DFT results

At the r²SCAN with HSE06 band edges level, LaRh₂ on top of SiGe(110) (remark: this method failed its lab check) shows a Schottky barrier height for electrons of 0.68 eV and a Schottky barrier height for holes of 0.36 eV.
According to r²SCAN, LaAcN₂ (lanthanum actinium nitride) (space group No. 166) has a V/N of 20 Å3/atom.
At the HSE06 level, Rb₆IrF₁₂ (rubidium iridium fluoride) (space group No. 148) shows a calculated minimum direct band gap of 0.10 eV.
At the r²SCAN level, Zr₅Al₃C₂ (zirconium aluminum carbide) (space group No. 63) shows a V/N of 17 Å3/atom.